According to HSE06 with spin–orbit coupling, In2AlAs3 in I-4m2 has an a-axis electrical conductivity per relaxation time σ/τ of the undoped material at 600 K of 0.00012 ×10¹⁸ per Ω m s, an a-axis electrical conductivity per relaxation time σ/τ of the undoped material at 900 K of 0.0069 ×10¹⁸ per Ω m s, a conductivity-to-relaxation-time ratio (undoped, c direction, 600 K) of 9.4e-05 ×10¹⁸ per Ω m s and a conductivity-to-relaxation-time ratio (undoped, c direction, 900 K) of 0.0054 ×10¹⁸ per Ω m s.
According to DFT (r2SCAN), Y2CuP in Amm2 has a Cu–P nearest-neighbor distance of 2.48 angstrom, an Y–P nearest-neighbor distance of 2.90 angstrom and an Y–Cu nearest-neighbor distance of 2.92 angstrom.
According to r²SCAN+rVV10, Si0.77B0.23O0.75N0.75 glass (remark: a learned potential made the glass) has a material density of 2.568 g/cm3, an E of 136.444 GPa, a mean cation coordination number of 3.731, a mean bond length ⟨d⟩ of 1.644 angstrom and a per-atom formation energy of -1.823 eV per atom.
At the DFT (LDA) level, A15 V3Au shows a near-Fermi-level density of states (DOS, window half-width ≈ 0.4 eV) of 1.442 states/eV per atom.
At the r²SCAN+rVV10 level, Ag2InSe2S in Cc shows an elastic stiffness C11 of 71.0 GPa, an elastic stiffness C12 of 48.9 GPa, an elastic stiffness C13 of 48.9 GPa, an elastic stiffness C22 of 77.8 GPa, an elastic stiffness C23 of 49.1 GPa and an elastic stiffness C33 of 79.3 GPa.
At the r²SCAN+rVV10 level, Ag2HgSeI2 in Cmc2_1 shows a convex hull distance ΔE_hull of 7 meV atom⁻¹, an atomisation energy per atom of 2.37 eV per atom, a D_calc of 6.52 g/cm3 and a formation energy per atom including spin-orbit coupling of -0.252 eV per atom.
According to DFT (r2SCAN), CaCrGe3 in P63/mmc has a lightness (L*) of 79, a color coordinate a* of -1, a b* of 1 and a CIE 1976 a,b chroma of 1.
At the DFT (r2SCAN) level, a complex of calcium on the gallium site and silicon on the gallium site in wurtzite GaN shows a (0/+1) level relative to the valence band maximum of -0.13 eV.
At the DFT (r2SCAN) level, AgBO2 in I-42d (remark: signs depend on the cell's orientation) shows a r63 Pockels coefficient of 1.34 pm/V and a r41 Pockels coefficient of 0.71 pm/V.
At the DFT (PBEsol) level, TlScF6 in R-3 (remark: doubtful: two programs disagree under PBEsol) shows a lowest zone-center optical phonon frequency (negative if imaginary) of 79.35 cm^-1.
According to DFT (r2SCAN), ordered Ba0.2Ca0.8Pd in P4/mmm has an ε″ (interband, 3 eV) of 6.1 and an ε″ (interband, 5 eV) of 3.9.
At the r²SCAN+U level, MnInF3 in Pm-3m (remark: has imaginary modes; without LO-TO splitting) shows a highest phonon wavenumber at q = 0 (without LO–TO splitting) of 381 cm^-1.
According to DFT (r2SCAN), LaZr2Co9 in R-3m has a relative change in magnetic moment per unit volumetric strain, (dM/M)/(dV/V) of 1.29 and a bulk modulus −V(∂P/∂V) of 133 GPa.
At the DFT (r2SCAN) level, SrPt(BO3)2 in R-3 (at 300 kelvin) shows a frequency at which the normalised accumulated lattice thermal conductivity for 100 nm crystallites reaches 50% of 84 cm^-1 and a frequency at which the normalised accumulated lattice thermal conductivity for 100 nm crystallites reaches 90% of 182 cm^-1.
According to DFT (r2SCAN), Ti4Co2Zn5 in P2/m has a Ti 3d electron count per atom (filled states) of 3.1, a centre of gravity of the occupied Ti 3d states with respect to the Fermi energy of -1.83 eV, a Co 3d electron count per atom (filled states) of 7.9, a centre of gravity of the occupied Co 3d states with respect to the Fermi energy of -2.37 eV, a Zn 3d electron count per atom (filled states) of 10 and a centre of gravity of the occupied Zn 3d states with respect to the Fermi energy of -7.33 eV.
According to HSE06 with spin–orbit coupling, holes in Al2HfO5 in Cmcm has a Seebeck coefficient at room temperature and a carrier concentration of 1e+18 cm⁻³ of 549 uV/K, a Seebeck coefficient at room temperature and a carrier concentration of 1e+19 cm⁻³ of 354 uV/K, a Seebeck coefficient at room temperature and a carrier concentration of 1e+20 cm⁻³ of 184 uV/K and a Seebeck coefficient at room temperature and a carrier concentration of 1e+21 cm⁻³ of 98 uV/K.
According to DFT (LDA), ordered Hg0.5Zn0.5SnBi2 in I-4 has a near-Fermi-level density of states (DOS, window half-width ≈ 0.2 eV) of 0.106 states/eV per atom, a Hill shear modulus of 15.86 GPa, an isotropic Young's modulus in the Voigt–Reuss–Hill (VRH) scheme of 42.30 GPa, an elastic constant C11 of 55.79 GPa, an elastic constant C12 of 35.85 GPa and an elastic constant C13 of 35.13 GPa.
At the hybrid DFT (HSE06) level, NaZn2(HPO4)(PO4) in P-1 shows a calculated bandgap of 6.06 eV.
At the DFT (r2SCAN) level, HfIrPdGa in I-4m2 shows an average interband ε₂ between 800 and 2500 nm of 33.
At the DFT (r2SCAN) level, FeCoRhIr in Pmmm shows a heat of formation of -0.06 eV per atom.
At the DFT (r2SCAN) level, YZnF5 in C2/c (at 300 kelvin) shows a lattice thermal conductivity κL in the a direction of 3.6 W/(m K), a b-direction phonon thermal conductivity kph of 2.0 W/(m K) and a κL along c of 2.6 W/(m K).
According to DFT (r2SCAN), Y5Ir2In in I4/mcm (remark: metallic, and in good metals electrons carry most of the heat) has a bulk/shear modulus ratio of 2.69, a longitudinal wave velocity of 3.58 km s⁻¹, a transverse wave speed cT of 1.79 km s⁻¹, a vm of 2.00 km s⁻¹, a θD of 202 K and a minimum lattice thermal conductivity of 0.46 W/(m K).
According to hybrid DFT (HSE06), the (110) surface plane of PbSn2S2Se in Cmc2_1 (film 5.7 angstroms in thickness) has a calculated bandgap of 2.33 eV.
At the hybrid DFT (HSE06) level, CuZr2N3 in R3m shows a calculated bandgap of 2.33 eV.